DFT results

V3MoO6 in R3 by harmonic phonons (r2SCAN+U, with PBEsol+U's Born charges) → zero-point energy by r2SCAN+U 68.5 meV per atom, vibrational entropy at 298 K by r2SCAN+U 167 J/(mol K), harmonic heat capacity at 298 K by r2SCAN+U 190 J/(mol K)